DFT results

We ran PBEsol+DMFT on FeCo₂ (No. 11) and found that its γ is 26.442 mJ/(mol K²).
When amorphous TiTaZrP alloy (atomic ratio Ti:Ta:Zr:P = 46:15:15:24) is calculated with r²SCAN (remark: a learned potential made the glass), the vibrational entropy (300 K) is 3.56 k_B per atom and the ZPVE is 38.6 meV atom⁻¹.
When CsPaO₃ (No. 221) is calculated with PBEsol, harmonic, at constant volume, the isochoric heat capacity at T = 298 K from harmonic lattice dynamics (DFT-PBEsol) is 110.0 J/(mol K).
We ran r²SCAN on RbNpO₃ (No. 221) and found that its energy above the hull (EAH) is 53 meV atom⁻¹, its atomization energy per atom is 5.67 eV atom⁻¹, its D(EF) is 0.11 per eV per atom, its bare linear specific-heat coefficient γb is 1.30 mJ/(mol K²), its density ρ is 7.69 g cm⁻³ and its DFT+SOC formation energy is -2.982 eV atom⁻¹.
We ran r²SCAN on Cu5Zn7In (Imm2) and found that its energy above the hull (EAH) is 67 meV atom⁻¹, its atomization energy per atom is 2.53 eV atom⁻¹, its D(EF) is 0.16 per eV per atom, its bare linear specific-heat coefficient γb is 4.8 mJ/(mol K²) and its density ρ is 8.22 g cm⁻³.
When Zr₄GaSnC₂ (No. 187) is calculated with r²SCAN, the energy above the hull (EAH) is 33 meV atom⁻¹, the atomization energy per atom is 6.37 eV atom⁻¹, the D(EF) is 0.27 per eV per atom, the bare linear specific-heat coefficient γb is 5.04 mJ/(mol K²), the density ρ is 6.83 g cm⁻³ and the DFT+SOC formation energy is -0.862 eV atom⁻¹.
When Ca₂PdO₄ (No. 55) is calculated with r²SCAN, the CV,m at 50 K is 12.6 J/(mol K), the CV,m at 100 K is 46.9 J/(mol K), the CV,m at 200 K is 106.4 J/(mol K), the CV,m at 298 K is 136.5 J/(mol K), the CV,m at 600 K is 163.8 J/(mol K) and the CV,m at 1000 K is 170.1 J/(mol K).
When AgSbTeSe (No. 123) is calculated with r²SCAN+rVV10, the energy above the hull (EAH) is 75 meV atom⁻¹, the atomization energy per atom is 2.90 eV atom⁻¹, the D(EF) is 0.29 per eV per atom, the bare linear specific-heat coefficient γb is 2.68 mJ/(mol K²), the density ρ is 7.13 g cm⁻³ and the DFT+SOC formation energy is -0.102 eV atom⁻¹.
When TiCr2RuC2 (P63/mmc) is calculated with PBEsol+DMFT, the γ is 14.268 mJ/(mol K²).
When a-Al–Si–B–O (20.9 at.% Al, 9.9 at.% Si, 7.2 at.% B and 62 at.% O) is calculated with r²SCAN+rVV10 (remark: a learned potential made the glass), the vibrational entropy (300 K) is 1.60 k_B per atom and the ZPVE is 102 meV atom⁻¹.
When La₃CoGaS₇ (No. 173) is calculated with r²SCAN, the CV,m at 50 K is 80 J/(mol K), the CV,m at 100 K is 175 J/(mol K), the CV,m at 200 K is 253 J/(mol K), the CV,m at 298 K is 277 J/(mol K), the CV,m at 600 K is 293 J/(mol K) and the CV,m at 1000 K is 298 J/(mol K).
When V₄ZnAlN₂ (No. 187) is calculated with r²SCAN, the energy above the hull (EAH) is 71 meV atom⁻¹, the atomization energy per atom is 4.99 eV atom⁻¹, the D(EF) is 0.40 per eV per atom, the bare linear specific-heat coefficient γb is 7.52 mJ/(mol K²) and the density ρ is 5.78 g cm⁻³.